Within HSE06, BaTiP₂S₈ (P3̄, No. 147) is found to have a conventional cell volume (Z = 1) of 267.3 Å³.